Simulation summary

Task: estimate the SevenNet-0 (machine-learned potential) result for Cs2AlH4F in P4/mmm.
Answer: cell volume V 168.2 Å³ and number of atoms in the cell 8

Task: estimate the PET-MAD-S 1.6 (machine-learned potential) result for orthorhombic TaW2 in No. 69.
Answer: unit-cell volume 198.5 Å³ and number of atoms in the cell 12